Calculations on Ni₂GaSi (nickel gallium silicide) (P6₃/mmc) with HSE06 hybrid DFT yield a mean density of states in a window of roughly ±0.2 eV centred on EF of 0.233 states/eV per atom.
Calculations on KAgCl₃ (potassium silver chloride) (R3̄c) (-1.6% biaxial strain parallel to (0001)) with OFR2 yield a mean density of states in a window of roughly ±0.2 eV centred on EF of 0.265 states/eV per atom.
Calculations on Pt8In (I4/mmm) with HSE06 hybrid DFT yield a mean density of states in a window of roughly ±0.2 eV centred on EF of 0.752 states/eV per atom.
Calculations on Pt3Ni5 (I-4m2) (on the lattice of Pt3Pd5) with BEEF-vdW yield a mean density of states in a window of roughly ±0.2 eV centred on EF of 1.786 states/eV per atom, a spin polarization near the Fermi level of -84.90 % and a largest local magnetic moment (spin contribution) of 0.882 μB.